First-principles data

PtSeS (P63mc) was studied in r2SCAN+D4, where its barrier to sliding equals 2.34 meV/Å².
germanium disulfide (No. 137) was studied in r2SCAN+D4, where its barrier to sliding equals 3.83 meV/Å² and its barrier to sliding, at the harder gap if there are two equals 3.83 meV/Å².
Within rev-vdW-DF2, tantalum disulfide (No. 186) is found to have a barrier to sliding of 1.49 meV/Å² and a barrier to sliding, at the harder gap if there are two of 1.49 meV/Å².
Lu2CI2 (No. 166) was studied in r2SCAN+rVV10, where its barrier to sliding equals 1.08 meV/Å² and its barrier to sliding, at the harder gap if there are two equals 1.08 meV/Å².
Hf2BCl2 (No. 166) was studied in rev-vdW-DF2, where its barrier to sliding equals 0.98 meV/Å² and its barrier to sliding, at the harder gap if there are two equals 0.98 meV/Å².
scandium monochloride (No. 166) was studied in r2SCAN+rVV10, where its barrier to sliding equals 0.97 meV/Å² and its barrier to sliding, at the harder gap if there are two equals 0.97 meV/Å².
HfBr2F2 (P4/mmm) was studied in r2SCAN+rVV10, where its barrier to sliding equals 3.25 meV/Å² and its barrier to sliding, at the harder gap if there are two equals 3.25 meV/Å².
LiNb2Se4 (lithium niobium selenide) (No. 164) was studied in r2SCAN+D4, where its barrier to sliding equals 1.98 meV/Å² and its barrier to sliding, at the harder gap if there are two equals 1.98 meV/Å².